DFT results

[DFT-r2SCAN] Ta2FeCo5Be2 in P4/mbm: magnetic moment per formula unit = 6.26 μB
[r2SCAN+U] Rb2Cr3O6 in P-31m (remark: the magnetic order is undecided): magnetic moment = 8.00 μB/formula unit
[DFT-r2SCAN] D019 WCo3 in P63/mmc: net magnetic moment = 0.00 μB per formula unit
[DFT-r2SCAN] VMnFeGa in F-43m (remark: doubtful): total magnetic moment = 4.35 μB per formula unit
[OFR2] KReBr6 in R-3 (remark: another spin order may be lower): total magnetic moment = 2.0 μB/formula unit
[DFT-r2SCAN] NaBiF6 in R-3: net moment per formula unit = 0.00 μB
[r2SCAN+rVV10] Ba2HgCd2Bi3 in Cmcm: magnetic moment = 0.00 μB per formula unit
[DFT-PBE] MnGeP2 chalcopyrite: net moment = 0.00 μB/formula unit
[HSEsol] Fr2NaSbCl6 in Fm-3m: total magnetic moment per formula unit = 0.00 μB
[DFT-PBEsol] Y2Co2In in P4/mbm (remark: doubtful): total magnetic moment = 0.68 μB per formula unit
[HISS] Ni4Ag4Ge in I4/mmm (remark: doubtful: it relaxed to a cell whose proportions differ from the given one's by over 8%; another spin order may be lower): total magnetic moment = 3.98 μB per formula unit
[r2SCAN+U+rVV10] MnBr2·4H2O in P2_1/c: total magnetic moment = 0.00 μB per formula unit
[DFT-PBEsol] VIr2TeSe5 in Cm: magnetic moment = 0.14 μB/formula unit
[DFT-r2SCAN] Li3RuO4 in P2/c: magnetic moment per formula unit = 0.00 μB
[DFT-PBE] Mg4MnO5 in R-3m (remark: other calculations of this phase find no net moment): magnetic moment = 5.0 μB/formula unit
[r2SCAN+U] Cs2AgNiF6 in P4/mmm: total magnetic moment = 0.00 μB per formula unit